DFT results

According to r²SCAN, Mg2PdO4 [Cmmm] (temp. 300 K) has a lattice thermal conductivity (a) of 15 W/(m K), a lattice thermal conductivity (b) of 13 W/(m K) and a lattice thermal conductivity (c) of 48 W/(m K).
At the r²SCAN level, LiNb3O8 [P21/c] (temp. 300 K) shows a lattice thermal conductivity (a) of 2.4 W/(m K), a lattice thermal conductivity (b) of 3.4 W/(m K) and a lattice thermal conductivity (c) of 2.4 W/(m K).
At the r2SCAN+rVV10 level, CrW2Te2Se4 [Pc] (temp. 600 K) (remark: metallic, and in good metals electrons carry most of the heat; the lattice part leaves out scattering by electrons, so may be too high) shows a lattice thermal conductivity (a) of 0.59 W/(m K), a lattice thermal conductivity (b) of 15 W/(m K) and a lattice thermal conductivity (c) of 15 W/(m K).
According to r²SCAN, Li2RuF6 [P42/mnm] (temp. 300 K) has a lattice thermal conductivity (a) of 3.2 W/(m K), a lattice thermal conductivity (b) of 3.2 W/(m K) and a lattice thermal conductivity (c) of 2.7 W/(m K).
At the r2SCAN+rVV10 level, BaAl2S4 [Cccm] (at 300 K) shows a lattice thermal conductivity of 4.9 W/(m K), an isotopically pure lattice thermal conductivity of 5.0 W/(m K), a lattice thermal conductivity in 100 nm grains of 3.5 W/(m K), a lattice thermal diffusivity of 3.5 mm²/s, an isochoric heat capacity of 1.42 MJ/(m³ K) and a heat capacity weighted anharmonic linewidth percent of frequency of 1.4.
According to r²SCAN, Ag2Mg3F8 [C2/m] (temp. 300 K) has a lattice thermal conductivity of 2.0 W/(m K), an isotopically pure lattice thermal conductivity of 2.0 W/(m K), a lattice thermal conductivity in 100 nm grains of 1.7 W/(m K), a lattice thermal diffusivity of 0.74 mm²/s, an isochoric heat capacity of 2.62 MJ/(m³ K) and a heat capacity weighted anharmonic linewidth percent of frequency of 4.2.
At the r²SCAN level, EuAl2S4 [Cccm] (temp. 300 K) shows a lattice thermal conductivity (a) of 8.0 W/(m K), a lattice thermal conductivity (b) of 2.1 W/(m K) and a lattice thermal conductivity (c) of 2.1 W/(m K).
According to r2SCAN+U, Ba2CaFeO6 [Fm-3m] (temp. 600 K) (remark: metallic, and in good metals electrons carry most of the heat; the lattice part leaves out scattering by electrons, so may be too high) has a lattice thermal conductivity of 2.1 W/(m K), an isotopically pure lattice thermal conductivity of 2.1 W/(m K), a lattice thermal conductivity in 100 nm grains of 1.6 W/(m K), a lattice thermal diffusivity of 0.75 mm²/s, an isochoric heat capacity of 2.82 MJ/(m³ K) and a heat capacity weighted anharmonic linewidth percent of frequency of 7.4.